First-principles data

According to r²SCAN with independent particles and HSE06's gap, at 589 nm, NbOBr<sub>2</sub> (niobium oxydibromide) (space group C2) (gap: HSE06, wavelength: 589, thickness: 500) has a refractive index at a wavelength of 589 nm of 2.61 and a birefringence value (Δn) at λ = 589 nm of 0.650.